Simulation summary

We ran r2SCAN meta-GGA on RhZr6N in P-1 and found that its rhodium electric field gradient (V_zz) is 13.1 ×10²¹ V/m², its EFG asymmetry (Rh) is 0.24, its nitrogen electric field gradient (V_zz) is 1.31 ×10²¹ V/m², its EFG asymmetry (N) is 0.73, its N quadrupolar coupling constant C_Q (absolute value) is 0.649 MHz and its highest-frequency N NQR line is 0.605 MHz.
We ran r2SCAN meta-GGA on Sn3AlBa in Cmcm and found that its barium electric field gradient (V_zz) is -3.70 ×10²¹ V/m², its EFG asymmetry (Ba) is 0.00, its Ba quadrupolar coupling constant C_Q (absolute value) is 21.1 MHz, its highest-frequency Ba NQR line is 10.6 MHz, its aluminum electric field gradient (V_zz) is -0.61 ×10²¹ V/m² and its EFG asymmetry (Al) is 0.39.
When Mg2VPt3Sb3 in Cc is calculated with r2SCAN meta-GGA, the vanadium electric field gradient (V_zz) is -0.69 ×10²¹ V/m², the EFG asymmetry (V) is 0.69, the V quadrupolar coupling constant C_Q (absolute value) is 0.868 MHz and the highest-frequency V NQR line is 0.177 MHz.
We ran r2SCAN+rVV10 on NaKCs2Te2 in Ibam and found that its tellurium electric field gradient (V_zz) is 5.01 ×10²¹ V/m² and its EFG asymmetry (Te) is 0.64.
When IrMgPr2O6 in P21/c is calculated with r2SCAN meta-GGA, the magnesium electric field gradient (V_zz) is 0.62 ×10²¹ V/m², the EFG asymmetry (Mg) is 0.45, the Mg quadrupolar coupling constant C_Q (absolute value) is 2.98 MHz and the highest-frequency Mg NQR line is 0.863 MHz.
When Cs2U2O16S3 in P-421m is calculated with r2SCAN meta-GGA, the uranium electric field gradient (V_zz) is 101 ×10²¹ V/m² and the EFG asymmetry (U) is 0.05.
When CuRuTaO6 in Pc is calculated with r2SCAN+U, the copper electric field gradient (V_zz) is 23.4 ×10²¹ V/m², the EFG asymmetry (Cu) is 0.02, the Cu quadrupolar coupling constant C_Q (absolute value) is 125 MHz, the highest-frequency Cu NQR line is 62.3 MHz, the ruthenium electric field gradient (V_zz) is -3.12 ×10²¹ V/m² and the EFG asymmetry (Ru) is 0.26.
When Mg3Ni2Si4 in C2/m is calculated with r2SCAN meta-GGA, the nickel electric field gradient (V_zz) is 2.90 ×10²¹ V/m², the EFG asymmetry (Ni) is 0.44, the Ni quadrupolar coupling constant C_Q (absolute value) is 11.4 MHz and the highest-frequency Ni NQR line is 5.87 MHz.
We ran r2SCAN+U on ZrNpRb2O6 in Fm-3m and found that its oxygen electric field gradient (V_zz) is 3.37 ×10²¹ V/m², its EFG asymmetry (O) is 0.00, its O quadrupolar coupling constant C_Q (absolute value) is 2.09 MHz and its highest-frequency O NQR line is 0.626 MHz.
We ran r2SCAN meta-GGA on La2GeN in Cmcm and found that its germanium electric field gradient (V_zz) is -11.2 ×10²¹ V/m², its EFG asymmetry (Ge) is 0.37, its Ge quadrupolar coupling constant C_Q (absolute value) is 53.2 MHz, its highest-frequency Ge NQR line is 8.77 MHz, its nitrogen electric field gradient (V_zz) is -4.60 ×10²¹ V/m² and its EFG asymmetry (N) is 0.05.
When CaTl3Na3Br8 in R-3m is calculated with r2SCAN+rVV10, the calcium electric field gradient (V_zz) is 0.33 ×10²¹ V/m², the EFG asymmetry (Ca) is 0.00, the Ca quadrupolar coupling constant C_Q (absolute value) is 0.330 MHz and the highest-frequency Ca NQR line is 0.071 MHz.
We ran r2SCAN+rVV10 on TlMgSbTe3 in P21/m and found that its antimony electric field gradient (V_zz) is -4.86 ×10²¹ V/m², its EFG asymmetry (Sb) is 0.41, its Sb quadrupolar coupling constant C_Q (absolute value) is 63.9 MHz and its highest-frequency Sb NQR line is 18.6 MHz.
When MnPd4Au4 in I4/mmm is calculated with r2SCAN meta-GGA, the manganese electric field gradient (V_zz) is 0.73 ×10²¹ V/m², the EFG asymmetry (Mn) is 0.00, the Mn quadrupolar coupling constant C_Q (absolute value) is 5.79 MHz, the highest-frequency Mn NQR line is 1.74 MHz, the palladium electric field gradient (V_zz) is 2.30 ×10²¹ V/m² and the EFG asymmetry (Pd) is 0.44.
We ran r2SCAN+rVV10 on Sn2MgSrCl8 in P2/m and found that its strontium electric field gradient (V_zz) is 4.27 ×10²¹ V/m², its EFG asymmetry (Sr) is 0.72, its Sr quadrupolar coupling constant C_Q (absolute value) is 31.5 MHz, its highest-frequency Sr NQR line is 5.02 MHz, its magnesium electric field gradient (V_zz) is -0.165 ×10²¹ V/m² and its EFG asymmetry (Mg) is 0.98.
When RbB3O5 in P212121 is calculated with r2SCAN meta-GGA, the rubidium electric field gradient (V_zz) is 5.08 ×10²¹ V/m², the EFG asymmetry (Rb) is 0.49, the Rb quadrupolar coupling constant C_Q (absolute value) is 16.4 MHz and the highest-frequency Rb NQR line is 8.51 MHz.
We ran r2SCAN meta-GGA on NiZr4Si4 in C2/m and found that its nickel electric field gradient (V_zz) is -3.86 ×10²¹ V/m², its EFG asymmetry (Ni) is 0.71, its Ni quadrupolar coupling constant C_Q (absolute value) is 15.1 MHz and its highest-frequency Ni NQR line is 8.17 MHz.
We ran r2SCAN meta-GGA on InNiSc in P-62m and found that its scandium electric field gradient (V_zz) is 1.29 ×10²¹ V/m², its EFG asymmetry (Sc) is 0.26, its Sc quadrupolar coupling constant C_Q (absolute value) is 6.87 MHz, its highest-frequency Sc NQR line is 1.46 MHz, its indium electric field gradient (V_zz) is 7.20 ×10²¹ V/m² and its EFG asymmetry (In) is 0.57.
When VFeCl6 in C2/c is calculated with r2SCAN+U+rVV10, the iron electric field gradient (V_zz) is 0.69 ×10²¹ V/m², the EFG asymmetry (Fe) is 0.45, the vanadium electric field gradient (V_zz) is 7.27 ×10²¹ V/m², the EFG asymmetry (V) is 0.51, the V quadrupolar coupling constant C_Q (absolute value) is 9.14 MHz and the highest-frequency V NQR line is 1.90 MHz.
We ran r2SCAN meta-GGA on GaFeTb3S7 in P63 and found that its iron electric field gradient (V_zz) is 15.4 ×10²¹ V/m², its EFG asymmetry (Fe) is 0.09, its gallium electric field gradient (V_zz) is -0.36 ×10²¹ V/m², its EFG asymmetry (Ga) is 0.56, its Ga quadrupolar coupling constant C_Q (absolute value) is 1.47 MHz and its highest-frequency Ga NQR line is 0.775 MHz.
We ran r2SCAN meta-GGA on Pd2BiO4 in P-1 and found that its bismuth electric field gradient (V_zz) is -33.8 ×10²¹ V/m², its EFG asymmetry (Bi) is 0.42, its Bi quadrupolar coupling constant C_Q (absolute value) is 344 MHz and its highest-frequency Bi NQR line is 56.6 MHz.
When RbRh(SeO4)2 in R-3 is calculated with r2SCAN meta-GGA, the rubidium electric field gradient (V_zz) is 4.92 ×10²¹ V/m², the EFG asymmetry (Rb) is 0.00, the Rb quadrupolar coupling constant C_Q (absolute value) is 15.9 MHz, the highest-frequency Rb NQR line is 7.93 MHz, the rhodium electric field gradient (V_zz) is -3.16 ×10²¹ V/m² and the EFG asymmetry (Rh) is 0.00.
We ran r2SCAN meta-GGA on RuSrAsF in P4/nmm and found that its strontium electric field gradient (V_zz) is -1.60 ×10²¹ V/m², its EFG asymmetry (Sr) is 0.00, its Sr quadrupolar coupling constant C_Q (absolute value) is 11.8 MHz, its highest-frequency Sr NQR line is 1.96 MHz, its ruthenium electric field gradient (V_zz) is 4.13 ×10²¹ V/m² and its EFG asymmetry (Ru) is 0.00.
When PbC12N4H10Br2 in P-1 is calculated with r2SCAN+rVV10, the lead electric field gradient (V_zz) is 5.17 ×10²¹ V/m², the EFG asymmetry (Pb) is 0.28, the bromine electric field gradient (V_zz) is -8.87 ×10²¹ V/m², the EFG asymmetry (Br) is 0.54, the Br quadrupolar coupling constant C_Q (absolute value) is 66.2 MHz and the highest-frequency Br NQR line is 34.7 MHz.
We ran r2SCAN+rVV10 on TiInBa2Te5 in Cmc21 and found that its indium electric field gradient (V_zz) is 8.54 ×10²¹ V/m², its EFG asymmetry (In) is 0.85, its In quadrupolar coupling constant C_Q (absolute value) is 159 MHz, its highest-frequency In NQR line is 24.9 MHz, its titanium electric field gradient (V_zz) is 6.33 ×10²¹ V/m² and its EFG asymmetry (Ti) is 0.11.